DFT results

Crystal; Space group; Theory; Cell volume [Å³]; Number of formula units Z
LaAu2ZnCd; F222; MACE-MPA-0 (machine-learned potential); 451.9; 4